{"formula": "TiAl(101) on BaF2(111) (fluorite structure)", "xc": "r²SCAN+rVV10", "remark": "this method failed a lab check: a work of adhesion's change between two substrates", "ideal work of separation [J/m2]": 0.74, "adhesion work (no more than twice the surface energy of the metal) [J/m2]": 0.74, "wetting angle [deg]": 130}
{"formula": "VIr₃(111) on a FePd(101) substrate", "xc": "r²SCAN+rVV10", "ideal work of separation [J/m2]": 4.77, "closest atomic contact across the interface [Å]": 2.61, "work function of VIr₃ minus that of FePd [eV]": 0.779}
{"formula": "Fm-3m Ni(100) on Pm-3m HfRu(100)", "xc": "r²SCAN+rVV10", "ideal work of separation [J/m2]": 4.82, "closest atomic contact across the interface [Å]": 2.37, "work function of Ni minus that of HfRu [eV]": 0.72}
{"formula": "interface between CoAl(110) and N-terminated tungsten carbide-structured TaN(10−12)", "xc": "r²SCAN+rVV10", "ideal work of separation [J/m2]": 2.46, "adhesion work (no more than twice the surface energy of the metal) [J/m2]": 2.46, "wetting angle [deg]": 94.5, "equilibrium interface separation deq [Å]": 1.45}
{"formula": "P6/mmm LaCu2(10-10) on Fm-3m Cu(111), fit 2", "xc": "r²SCAN+rVV10", "ideal work of separation [J/m2]": 2.93, "closest atomic contact across the interface [Å]": 2.34, "work function of LaCu₂ minus that of Cu [eV]": -1.17}
{"formula": "BaMg₂P₂(0001) on a WO₃(001) substrate", "xc": "r²SCAN+rVV10", "ideal work of separation [J/m2]": 1.04, "closest atomic contact across the interface [Å]": 1.69}
{"formula": "TiTe₂(0001) on a CaMg₂N₂(0001) substrate", "xc": "r²SCAN+rVV10", "remark": "this method failed a lab check: work of separation", "ideal work of separation [J/m2]": 0.60}
{"formula": "SrBi₂O₄(100) on a BeO(10-10) substrate, coincidence cell 2", "xc": "r²SCAN+rVV10", "ideal work of separation [J/m2]": 0.534, "closest atomic contact across the interface [Å]": 1.72, "interface dipole (ID) [eV]": -1.45}
{"formula": "hexagonal Co(10-10) on a BeTe(110) substrate", "xc": "r²SCAN+rVV10", "remark": "this method failed a lab check: work of separation", "ideal work of separation [J/m2]": 1.39}
{"formula": "PtSn(10-11) on a SrGa₄(112) substrate", "xc": "r²SCAN+rVV10", "ideal work of separation [J/m2]": 2.17, "closest atomic contact across the interface [Å]": 2.39, "work function of PtSn minus that of SrGa₄ [eV]": 0.969}
{"formula": "I4/mmm Pt2Si(100) on Pmmn Ag3Sn(100)", "xc": "r²SCAN+rVV10", "ideal work of separation [J/m2]": 2.33, "closest atomic contact across the interface [Å]": 2.67, "work function of Pt₂Si minus that of Ag₃Sn [eV]": 0.66}
{"formula": "A15 W(100) on an Au(111) substrate, coincidence cell 3", "xc": "r²SCAN+rVV10", "ideal work of separation [J/m2]": 3.94, "closest atomic contact across the interface [Å]": 2.70, "work function of W minus that of Au [eV]": -0.0610}
{"formula": "NbP(103) on a FeAs₂(010) substrate", "xc": "r²SCAN+rVV10", "remark": "this method failed a lab check: work of separation", "ideal work of separation [J/m2]": 1.34}
{"formula": "PtSi(101) on a CaAgP(10-10) substrate", "xc": "r²SCAN+rVV10", "remark": "this method failed a lab check: work of separation", "ideal work of separation [J/m2]": 2.12}
{"formula": "K(110) on C-ended WC(0001) (tungsten carbide structure)", "xc": "r²SCAN+rVV10", "ideal work of separation [J/m2]": 1.77, "adhesion work (no more than twice the surface energy of the metal) [J/m2]": 0.26, "wetting angle [deg]": 0, "equilibrium interface separation deq [Å]": 2.18}
{"formula": "LaSe(100) on a HgCdTe₂(001) [zincblende (100)] substrate", "xc": "r²SCAN+rVV10", "remark": "this method failed a lab check: work of separation", "ideal work of separation [J/m2]": 1.18}
{"formula": "AlP(100) on a Cu₂WS₄(001) substrate", "xc": "r²SCAN+rVV10", "ideal work of separation [J/m2]": 0.58, "closest atomic contact across the interface [Å]": 2.51, "interface dipole (ID) [eV]": 1.15}
{"formula": "I4/mmm XeF2(110) on R-3m GeSb2Te4(0001)", "xc": "r²SCAN+rVV10", "ideal work of separation [J/m2]": 0.20, "closest atomic contact across the interface [Å]": 3.40, "interface dipole (ID) [eV]": -0.02}
{"formula": "Cmcm ZrSi(010) on I4/mmm Pt2Si(101), fit 2", "xc": "r²SCAN+rVV10", "ideal work of separation [J/m2]": 2.84, "closest atomic contact across the interface [Å]": 2.26, "work function of ZrSi minus that of Pt₂Si [eV]": -0.531}
{"formula": "R-3c GaF3(10-14) on Cmc21 Sr2Nb2O7(010)", "xc": "r²SCAN+rVV10", "ideal work of separation [J/m2]": 1.02, "closest atomic contact across the interface [Å]": 1.99, "interface dipole (ID) [eV]": 3.52}
{"formula": "interface between Na(110) and WB(112)", "xc": "r²SCAN+rVV10", "ideal work of separation [J/m2]": 1.38, "adhesion work (no more than twice the surface energy of the metal) [J/m2]": 0.53, "wetting angle [deg]": 0, "equilibrium interface separation deq [Å]": 2.30}
{"formula": "Fm-3m CaF2(111) on P3121 BiPO4(0001)", "xc": "r²SCAN+rVV10", "ideal work of separation [J/m2]": 0.93, "closest atomic contact across the interface [Å]": 2.25, "interface dipole (ID) [eV]": -1.04}
{"formula": "P-6m2 NbN(10-10) on P63/mmc ScTe(10-11)", "xc": "r²SCAN+rVV10", "ideal work of separation [J/m2]": 1.96, "closest atomic contact across the interface [Å]": 2.08, "work function of NbN minus that of ScTe [eV]": 2.02}
{"formula": "Lu(0001) on a 6H SiC(0001)B substrate", "xc": "r²SCAN+rVV10", "remark": "this method failed a lab check: work of separation", "ideal work of separation [J/m2]": 5.07}
{"formula": "Al₅C₃N(0001) on a rhombohedral MoS₂(0001) substrate", "xc": "r²SCAN+rVV10", "ideal work of separation [J/m2]": 0.770, "closest atomic contact across the interface [Å]": 2.60, "interface dipole (ID) [eV]": -1.06}
{"formula": "Nb(110) on a TaC(100) substrate", "xc": "r²SCAN+rVV10", "ideal work of separation [J/m2]": 4.03, "closest atomic contact across the interface [Å]": 2.19, "work function of Nb minus that of TaC [eV]": 1.08}
{"formula": "interface between Ag(001) and MoN(10−10)", "xc": "r²SCAN+rVV10", "ideal work of separation [J/m2]": 1.48, "adhesion work (no more than twice the surface energy of the metal) [J/m2]": 1.48, "wetting angle [deg]": 81.9, "equilibrium interface separation deq [Å]": 2.05}
{"formula": "Cr₃Si(110) on a Bi₂Al₄O₉(010) substrate", "xc": "r²SCAN+rVV10", "remark": "this method failed a lab check: work of separation", "ideal work of separation [J/m2]": 2.32}
{"formula": "F-43m GaAs(110) on Pm-3m CsPbF3(110)", "xc": "r²SCAN+rVV10", "ideal work of separation [J/m2]": 0.590, "closest atomic contact across the interface [Å]": 1.91, "interface dipole (ID) [eV]": 1.68}
{"formula": "Ni₃P(100) on a Co₂Al₉(001) substrate", "xc": "r²SCAN+rVV10", "ideal work of separation [J/m2]": 3.58, "closest atomic contact across the interface [Å]": 2.18, "work function of Ni₃P minus that of Co₂Al₉ [eV]": 0.34}
{"formula": "R-3m KTbS2(10-14) on I4/mmm Cs2HgO2(110)", "xc": "r²SCAN+rVV10", "ideal work of separation [J/m2]": 0.519, "closest atomic contact across the interface [Å]": 2.21, "interface dipole (ID) [eV]": 1.92}
{"formula": "I41/amd Sn(100) on F-43m AlSb(110)", "xc": "r²SCAN+rVV10", "remark": "this method failed a lab check: work of separation", "ideal work of separation [J/m2]": 0.735}